DFT results

| Compound | Space group | Functional | Number of electrons in occupied 5p states per In atom | DOS-weighted average of E − EF over occupied In 5p states [eV] |
|---|---|---|---|---|
| ZrTi4In | Cmmm, no. 65 | r²SCAN | 2.7 | -2.38 |